Calculated properties

* strontium lead niobium oxide Sr7PbNb16O32 (space group Cm, monoclinic): r2SCANh volume of the conventional unit cell 1494 Å³, number of atoms in the cell 112, volume per atom 13.34 Å³
* ordered CdSe0.125S0.375Te0.5 (space group P3m1, trigonal): PBEsol volume of the conventional unit cell (16 atoms) 476.2 Å³, volume per atom 29.76 Å³